First-principles data

trigonal Fe<sub>7</sub>Ta<sub>3</sub>O<sub>18</sub> in P312 was studied in DFT-r2SCAN, where its energy gain of the lowest magnetic state found (collinear or noncollinear) over the trial's own order equals 10.0 meV per magnetic atom, its non-collinear energy gain ΔE at fixed cell and atomic positions equals 13.6 meV per magnetic atom, its angle between the nearest non-collinear spins equals 133 °, its noncollinear stabilization energy relative to the most stable collinear configuration equals 10.0 meV per magnetic atom, its energy lowering from the most stable planar or collinear to a non-coplanar spin structure equals 0.0 meV per magnetic atom and its stabilization energy of the lowest collinear or noncollinear state relative to the ferromagnet equals 346 meV per magnetic atom.